Computed values

r2SCAN gives Ag4Mn3PdO6 in C2/m a magnetic moment of 0.00 μB per formula unit.

r2SCAN predicts that LaCo2As2 in P4/nmm has a magnetic moment of 0.98 μB per formula unit.

PBE+U gives AgNiAsO4 in Cmcm a magnetic moment of 0.00 μB per formula unit.

BLYP gives spinel CdCr2Se4 a magnetic moment of 6.00 μB per formula unit.

PBEsol predicts that MgMn6SnGe5 in P-6m2 (remark: another spin order may be lower) has a magnetic moment of 11.78 μB per formula unit.

HSE06 gives CrRu5Si4 in P4/mmm (remark: not the ground state) a magnetic moment of 2.68 μB per formula unit.

PBE gives Zr3N4 in R-3 a magnetic moment of 0.00 μB per formula unit.

r2SCAN gives Na2FeO3 in Cmcm a magnetic moment of 0.00 μB per formula unit.